## lithium iodide (F-43m, #216)
HSE results
unit-cell volume: 1746 Å³
number of formula units Z: 20

## TaSe2 (Fd-3m)
r²SCAN results
unit cell volume: 1075 Å³
number of atoms in the cell: 48

## FeCo4Ga (C2/m, #12)
r²SCAN results
cell volume: 137.8 Å³
number of atoms in the cell: 12

## La3InS (Pm-3m, #221)
HSE results
unit cell volume: 166.2 Å³
number of atoms in the cell: 5